Simulation summary

## Cu₂Ti₃W(PO₄)₆ (space group P1)
r2SCAN+U results
unit cell volume (36 atoms): 462.6 Å³

## ordered PbSe₀.₅Te₀.₅ (space group R3̄m)
LDA results
unit cell volume (hexagonal axes, 12 atoms): 365.5 Å³

## Gd2MoO6 (space group P-1)
PBE results
unit cell volume: 239.0 Å³
number of atoms in the cell: 18

## BiAlO₃ (space group R3̄)
MACE-MPA-0+D3(BJ) (machine-learned potential) results
remark: doubtful: it relaxed to a cell whose proportions differ from the given one's by over 8%
unit-cell volume (hexagonal axes, Z = 6): 418.3 Å³
volume per atom: 13.94 Å³

## YCo₂Mg₃ (space group P6/mmm)
HSE06 results
conventional cell volume: 117.8 Å³
number of formula units Z: 1

## Sr3ZnTiN4 (space group P4/nmm)
r2SCAN results
conventional cell volume (18 atoms): 306.2 Å³
volume per atom: 17.01 Å³

## KLuBr4 (space group P2/c)
r2SCAN results
unit cell volume (Z = 2): 440.5 Å³

## CuMn(CO₃)₂ (space group P1̄)
r2SCAN+U results
volume of the conventional unit cell: 98.40 Å³
number of atoms in the cell: 10

## β-tin Si (space group I41/amd)
GFN1-xTB (tight binding) results
cell volume V (4 atoms): 67.30 Å³
volume per atom: 16.83 Å³

## TiNb₂NiCu₆ (space group P4mm)
PBEsol results
volume of the unit cell (10 atoms): 130.3 Å³

## CaOs₃PdSb₁₂ (space group R3̄)
r2SCAN results
unit cell volume (hexagonal axes, Z = 3): 1239 Å³

## LiNbO3-type zinc metagermanate
rigid-ion Morse (force field) results
conventional cell volume (hexagonal axes): 283.4 Å³
number of atoms in the cell: 30
volume per atom: 9.447 Å³

## Bi₂Se₂Te (space group R3m)
HSE06+D3(BJ) results
unit-cell volume (hexagonal axes, 15 atoms): 431.4 Å³

## CaLa₉Y₂ (space group P4/mmm)
r2SCAN results
conventional cell volume (12 atoms): 461.9 Å³

## KBCN (space group Cc)
r2SCAN results
cell volume: 582.1 Å³
number of atoms in the cell: 32

## C14 Laves phase CsNa₂ (space group P6₃/mmc)
r2SCAN results
unit cell volume (12 atoms): 702.1 Å³
volume per atom: 58.51 Å³

## Bi3SbSTe5 (space group R3m)
rev-vdW-DF2 results
cell volume V (hexagonal axes, Z = 3): 977.5 Å³

## VMo₂TaTe₈ (space group P3m1)
rev-vdW-DF2 results
conventional cell volume: 307.7 Å³
number of formula units Z: 1
volume per atom: 25.64 Å³

## Hg₅S₄Te (space group I4̄m2)
PET-MAD-S 1.6 (machine-learned potential) results
volume of the unit cell: 556.7 Å³
number of formula units Z: 2

## In₃Al₄P₄As₃ (space group R3m)
HSE12 results
conventional cell volume (hexagonal axes, 42 atoms): 989.9 Å³
volume per atom: 23.57 Å³

## Bi₂NiSiS₆ (space group Pnma)
r2SCAN+rVV10 results
unit cell volume (Z = 4): 968.4 Å³

## Rb₃ZnCl₅ (space group I4/mcm)
r2SCAN+rVV10 results
cell volume: 1053 Å³
number of formula units Z: 4
volume per atom: 29.25 Å³

## Y₂OH₄ (space group R3̄m)
r2SCAN-L results
unit cell volume (hexagonal axes): 203.4 Å³
number of atoms in the cell: 21
volume per atom: 9.685 Å³

## OsBi₂ (space group I4/mcm)
r2SCAN results
unit cell volume (Z = 4): 276.1 Å³
volume per atom: 23.01 Å³